Calculations on BaLaMgSbO6 [#7] with r²SCAN yield a net magnetic moment of 0.00 μB per formula unit.
With r2SCAN+U, we obtain for Ba5Co5O13F [#9] a total spin moment per formula unit of 0.00 μB.
Calculations on ZnAl2S4 [P-3m1] with HSE06+D3 yield a total magnetic moment per formula unit of 0.00 μB.
Calculations on Sc4AsSe3 [#166] with r²SCAN yield a magnetic moment of 0.00 μB/formula unit.